DFT results

Formula  Symmetry  System  Theory  Remark  Result  observed
orthorhombic SrZnSnSe₄  Ama2  -  r²SCAN+rVV10  -  theoretical density 4.97 g/cm^3; energy relative to the most stable decomposition products 12 meV atom⁻¹; atomisation energy per atom 3.64 eV atom⁻¹  SrZnSnSe4 (orthorhombic): density 5.009 g/cm³ (X-ray density)
monoclinic ordered Ga₀.₅Al₀.₅P  C2/m  -  PET-OMAD-S+D3(BJ) (machine-learned potential)  -  incompressibility 78 GPa  -
cubic CrFe₄Ir  F4̄3m  -  r²SCAN+SOC  -  orbital moment per Cr atom (M ∥ a) 0.019 μB; orbital moment per Fe atom (M ∥ a) 0.058 μB; orbital moment per Ir atom (M ∥ a) 0.067 μB  -
ScHfRh  P4/nmm  -  r²SCAN  -  interband contribution to ε2 at 3 eV 14; interband contribution to ε2 at 5 eV 10  -
tetragonal HfTi₂Pt₄Sb₄  I4̄2m  at 300 K  r²SCAN  -  phonon thermal conductivity 9.7 W/mK; phonon thermal conductivity of the isotopically pure crystal 9.8 W/mK; lattice thermal conductivity κL for 100 nm grains 4.5 W/mK; phonon thermal diffusivity 5.4 mm²/s; ρc_v 1.80 MJ/(m³ K); anharmonic linewidth/frequency (heat-capacity-weighted, %) 0.49  -
LiIrS2  P-3m1  -  TM  -  E_form -0.79 eV atom⁻¹  -
BaZrN2  P4/nmm  -  r²SCAN  -  B/G 2.53; longitudinal sound velocity vL 5.31 km/s; transverse speed of sound 2.70 km/s; Debye sound velocity vD 3.03 km/s; θ_Debye 342 K; minimum lattice thermal conductivity 0.86 W/mK  -
W2Hf3C5  R-3m  -  PET-OMat-S (machine-learned potential)  -  GH 172.2 GPa; isotropic Young's modulus in the Voigt–Reuss–Hill (VRH) scheme 426.9 GPa; elastic tensor component C11 483.4 GPa; elastic tensor component C12 159.9 GPa; elastic tensor component C13 176.2 GPa; elastic tensor component C33 471.9 GPa  -
trigonal Cu₂MgO₄  P3m1  -  HSE06  -  calculated energy gap for one spin direction 1.73 eV  -
orthorhombic CsYbGaTe₃  Cmcm  -  r²SCAN+rVV10  -  band center ε_4s − EF of occupied Ga states -7.70 eV; Ga 4p orbital occupancy per atom 1.9; Te 5s orbital occupancy per atom 1.7; band center ε_5s − EF of occupied Te states -11.73 eV; Te 5p orbital occupancy per atom 4.5; band center ε_5p − EF of occupied Te states -3.07 eV  -
monoclinic SrCa₅P₃At₃  Cm  at 4.5 GPa  r²SCAN  -  ε(0) 10.3  -
Ca2Au9Zn2Sn  C222  -  r²SCAN  -  Fermi-level density of states 0.38 per eV per atom  -
BaSr4Ca8  C2/m  (100) surface, 6.3 Å film  r²SCAN  -  density of states within about 0.2 eV of the Fermi energy 1.273 states/eV per atom  -
trigonal WTiMoS₆  P3m1  -  GFN1-xTB (tight binding)  doubtful: it relaxed to a cell whose proportions differ from the given one's by over 8%  density of states within about 0.2 eV of the Fermi energy 0.460 states/eV per atom  -
Ca5ZnO6  C2/m  electrons  HSE06+SOC  -  thermoelectric power at 300 K and a carrier density of 1e+18 cm⁻³ -377 μV/K; thermoelectric power at 300 K and a carrier density of 1e+19 cm⁻³ -189 μV/K; thermoelectric power at 300 K and a carrier density of 1e+20 cm⁻³ -58 μV/K  -
tetragonal TaO₂  I4₁/a  +3% shear strain between [110] and [001]  PBEsol  -  softest optical mode frequency at q = 0 (negative if unstable) 47.75 cm^-1  -